First-principles data

When NiMn4N5 (space group I4/mmm) is calculated with r2SCAN, the cell volume is 180.8 Å³, the number of atoms in the cell is 20 and the volume per atom is 9.040 Å³. We ran PBE+D3(BJ) on Hf4SSe6Te (space group P3m1) and found that its cell volume (12 atoms) is 292.1 Å³. We ran r²SCAN+rVV10 on NiIn2Sb3 (space group P2) and found that its cell volume (Z = 12) is 2056 Å³. When Ba2Sr2SbBr5 (space group Immm) is calculated with r2SCAN (remark: doubtful: two programs disagree under PBEsol), the cell volume (20 atoms) is 779.1 Å³. We ran PBEsol on Cd4HgTe5 (space group Cm) and found that its cell volume is 685.9 Å³ and its number of formula units Z is 2. When CaMg5P4 (space group P-3m1) is calculated with r2SCAN, the cell volume is 204.8 Å³ and the number of formula units Z is 1. We ran r2SCAN on Ga2AlNP2 (space group P3m1) and found that its cell volume (6 atoms) is 102.8 Å³. We ran SCAN on SiGe (space group P-3m1) and found that its cell volume (4 atoms) is 85.21 Å³. We ran r2SCAN on HfTaPd10 (space group C2/m) and found that its cell volume (24 atoms) is 368.5 Å³. When Sr2TiReO6 (space group Fm-3m) is calculated with r²SCAN+U, the cell volume (Z = 4) is 490.4 Å³ and the volume per atom is 12.26 Å³. When In3NSb2 (space group Immm) is calculated with LDA, the cell volume (12 atoms) is 268.3 Å³. When GeC (space group Cm) is calculated with GFN1-xTB (tight binding), the cell volume (Z = 8) is 203.4 Å³.